Calculated properties

We ran r2SCAN with hybrid band edges on the Si0.7Sc0.3O1.85/Si insulator-semiconductor interface (remark: a learned potential made the glass; this method failed its lab check) and found that its conduction band discontinuity (insulator relative to the semiconductor) is 2.413 eV and its valence band discontinuity (hole barrier) is 4.725 eV.
We ran r2SCAN+rVV10 with HSE06 band edges on orthorhombic Sb2Se3(100) covered by B2 HoMg(100) (remark: this method failed a lab check: a barrier's change between two metals on one substrate; 4f levels left out) and found that its n-type barrier height is 0.45 eV and its p-type barrier height is 0.89 eV.
When single-layer InSe/TiSe2 is calculated with r2SCAN+rVV10 with HSE06 band edges (remark: this method failed a lab check: a barrier's change between two contacts, against spectra), the n-type barrier height is 1.32 eV and the p-type barrier height is 1.10 eV.
When orthorhombic InPO4(112) covered by fcc Al(110) is calculated with r2SCAN+rVV10 with HSE06 band edges (remark: this method failed a lab check: a barrier's change between two metals on one substrate), the n-type barrier height is 0.394 eV and the p-type barrier height is 4.13 eV.
When YGe on BeTe(001) is calculated with r2SCAN with HSE06 band edges (remark: this method failed its lab check), the n-type barrier height is 1.33 eV and the p-type barrier height is 1.08 eV.
We ran r2SCAN+rVV10 with HSE06 band edges on Fm-3m Au(100) on I4/mcm KN3(001) (remark: this method failed a lab check: a barrier's change between two metals on one substrate) and found that its n-type barrier height is 3.09 eV and its p-type barrier height is 2.43 eV.
We ran r2SCAN+rVV10 with HSE06 band edges on V(110) on SrO-ended SrTiO3(001) (cubic perovskite structure) and found that its n-type barrier height is 0.0441 eV.
When a Tl(0001) coating on HfGeO4(001) is calculated with r2SCAN+rVV10 with HSE06 band edges, the n-type barrier height is 1.38 eV.
When trigonal Ag2BaS2(0001) covered by TaN(10-11) [P-6m2] is calculated with r2SCAN+rVV10 with HSE06 band edges (remark: this method failed a lab check: a barrier's change between two metals on one substrate), the n-type barrier height is -0.05 eV and the p-type barrier height is 2.04 eV.
We ran r2SCAN+rVV10 with HSE06 band edges on hexagonal ZnS(10-10) [4H polytype] covered by orthorhombic Ru2Si(100) (remark: this method failed a lab check: a barrier's change between two metals on one substrate) and found that its n-type barrier height is 1.44 eV and its p-type barrier height is 2.00 eV.
When Fm-3m TiN(100) on C2/m MgV2O6(201) is calculated with r2SCAN+rVV10 with HSE06 band edges (remark: this method failed a lab check: a barrier's change between two metals on one substrate), the n-type barrier height is 0.449 eV and the p-type barrier height is 3.53 eV.
We ran r2SCAN+rVV10 with HSE06 band edges on γ-Li3PO4(100) covered by fcc Al(110) (remark: this method failed a lab check: a barrier's change between two metals on one substrate) and found that its n-type barrier height is 2.79 eV and its p-type barrier height is 5.17 eV.
We ran r2SCAN with hybrid band edges on the Er2Si2O7/4H-SiC insulator-semiconductor interface (remark: a learned potential made the glass; this method failed a lab check: barrier for electrons; 4f levels left out) and found that its conduction band discontinuity (insulator relative to the semiconductor) is 1.76 eV.
When Sn on InP(110) is calculated with r2SCAN with HSE06 band edges (remark: this method failed a lab check: a barrier's change between two contacts on one III–V crystal; this method failed a lab check: a barrier's change between two nitrides or other such compounds on Si or Ge), the n-type barrier height is 0.324 eV and the p-type barrier height is 1.01 eV. Measurements on Sn on InP find a Schottky barrier for electrons of 0.35 eV (single crystal, (110) face, n-type, clean UHV-cleaved surface, I-V).
When ErSb/SiGe(110) is calculated with r2SCAN with HSE06 band edges (remark: this method failed its lab check; 4f levels left out), the n-type barrier height is 0.95 eV and the p-type barrier height is 0.08 eV.
We ran r2SCAN+rVV10 with HSE06 band edges on monolayer MoSe2 on Ru(11-20) (remark: this method failed a lab check: a barrier's change between two contacts, against spectra) and found that its n-type barrier height is 0.869 eV and its p-type barrier height is 0.936 eV.